First-principles data

CoAl3O6 [#146], temperature: 300, grain: 20, mass of: Co, mass: 27.0 | Boltzmann equation in r²SCAN, with Co's mass set to 27 | wave-like tunneling fraction of the lattice thermal conductivity at 300 K from the Boltzmann transport equation in r2SCAN with the mass of one element altered 0.87 % | Γ_4ph/Γ_total of heat-carrying phonons at 300 K (r2SCAN, BTE, mass of one element changed) 2.3 % | Λ_50 at 300 K (phonon BTE, r2SCAN, mass of one element changed) 65.7 nm | a-axis lattice thermal conductivity κ_lat at 300 K with mass substitution on one element (r2SCAN, phonon BTE) 36.70 W/mK | r2SCAN lattice thermal conductivity κ_lat in the b direction at 300 K from the Boltzmann transport equation with one element's mass altered 36.70 W/mK | phonon thermal conductivity in the c direction at 300 K from the BTE with r2SCAN force constants and one element assigned a different mass 39.58 W/mK
Ba2AuP [#225], temperature: 300, mass of: Ba, mass: 226.0 | Boltzmann equation in r²SCAN+rVV10, with Ba's mass set to 226 | wave-like tunneling fraction of the lattice thermal conductivity at 300 K from the Boltzmann transport equation in r2SCAN with the mass of one element altered 6.69 % | Γ_4ph/Γ_total of heat-carrying phonons at 300 K (r2SCAN, BTE, mass of one element changed) 24.0 % | Λ_50 at 300 K (phonon BTE, r2SCAN, mass of one element changed) 7.9 nm | a-axis lattice thermal conductivity κ_lat at 300 K with mass substitution on one element (r2SCAN, phonon BTE) 1.20 W/mK | r2SCAN lattice thermal conductivity κ_lat in the b direction at 300 K from the Boltzmann transport equation with one element's mass altered 1.20 W/mK | phonon thermal conductivity in the c direction at 300 K from the BTE with r2SCAN force constants and one element assigned a different mass 1.20 W/mK